First-principles data

Compound & Symmetry & Case & Functional & Remark & Result \\
\hline
monoclinic AlFrP₂S₇ & C2 & - & r²SCAN+rVV10 & - & formation energy relative to the convex hull 0.0 meV per atom; crystal density 3.18 g/cm3; formation enthalpy with spin-orbit coupling -0.773 eV atom⁻¹ \\
monoclinic Cu₂InSn₂ & C2/c & - & r2SCAN & - & absorptive part of the interband relative permittivity at 3 eV 7.6; absorptive part of the interband relative permittivity at 5 eV 4.4 \\
triclinic Br₈RbSn₂V & P-1 & - & r²SCAN+U+rVV10 & - & total magnetic moment per atom 0.17 Bohr magnetons per atom \\
orthorhombic CeNiSi₂ & Cmcm & - & r2SCAN & - & normalized volume derivative of the magnetic moment, (V/M)(dM/dV) 4.25; bulk modulus under hydrostatic loading 103 GPa \\
GaN & - & Hᵢ & HSE06 & - & (1+/1-) thermodynamic transition level above the valence band edge 2.83 eV; (1+/1-) thermodynamic transition level below the conduction band edge 0.37 eV \\
anatase O₂Ti & I4₁/amd & Y_Ti-Y_Ti pair & r2SCAN & the host may rearrange around Y_Ti–Y_Ti(+1); the host may rearrange around Y_Ti(+1) & binding energy of the complex ((Y_Ti-Y_Ti)• formed from Y_Ti× + Y_Ti•, isolated defects minus complex) -0.03 eV \\
Ca₂PI(10-14) grown on TiPtSn(100) & - & - & r²SCAN+rVV10 & - & ideal work of separation (W_sep) 1.58 J m⁻²; shortest film–substrate distance 2.59 Å; interfacial dipole -1.80 eV \\
Bi2ZnB2O7 & Pba2 & - & LAK & - & calculated minimum direct band gap 3.20 eV \\